DFT results

According to r²SCAN, moganite (silica) [C2/c] has a cell volume V of 455.0 Å³, a number of atoms in the cell of 36 and a volume per atom of 12.64 Å³. According to r²SCAN, FLiMnMoO$_4$ [P-1] has a unit cell volume of 213.6 Å³ and a number of atoms in the cell of 16. At the r²SCAN level, CdAsP [I212121] shows a volume of the unit cell of 285.8 Å³, a number of atoms in the cell of 12 and a volume per atom of 23.82 Å³. At the GGA-PBEsol level, Pb$_6$Se$_5$Te [P-3m1] shows a unit-cell volume of 350.7 Å³ and a number of atoms in the cell of 12. At the SG4 level, GaAl2N3 [Immm] shows a volume of the unit cell (Z = 2) of 103.5 Å³. At the PET-OMat-S (machine-learned potential) level, Ba2AuCuAs2 [P-6m2] shows a volume of the unit cell (6 atoms) of 163.0 Å³. According to r²SCAN, YNiIr [Imma] has a conventional cell volume of 197.0 Å³ and a number of atoms in the cell of 12. At the r²SCAN level, ScO(OH)·H$_2$O [P2$_1$] shows a cell volume (Z = 2) of 132.6 Å³ and a volume per atom of 9.470 Å³. At the PET-OMat-S (machine-learned potential) level, Hf2RuAl3 [P63/mmc] shows a volume of the unit cell (12 atoms) of 202.2 Å³ and a volume per atom of 16.85 Å³. According to PBE+D3(BJ), BiSbTe$_3$ [P2$_1$/m] has a conventional cell volume (Z = 2) of 326.5 Å³ and a volume per atom of 32.65 Å³. At the r²SCAN level, β-potassium silanide shows a cell volume V (20 atoms) of 316.8 Å³ and a volume per atom of 15.84 Å³. According to PET-MAD-S 1.6 (machine-learned potential), FHMg [Pmn2$_1$] has a unit cell volume of 63.33 Å³, a number of formula units Z of 2 and a volume per atom of 10.55 Å³. At the r2SCAN+D3(BJ) level, C2CuN2Se2 [C2/m] shows a conventional cell volume of 247.6 Å³, a number of atoms in the cell of 14 and a volume per atom of 17.69 Å³. At the GGA-PBEsol level, NbZr [Fd-3m] shows a volume of the unit cell (Z = 8) of 310.6 Å³. According to GGA-PBEsol, Y3P2Bi [P-3m1] has a unit-cell volume (12 atoms) of 293.1 Å³. According to r2SCAN+D3(BJ), STeW [R3m] has a volume of the unit cell (hexagonal axes) of 190.7 Å³, a number of formula units Z of 3 and a volume per atom of 21.19 Å³.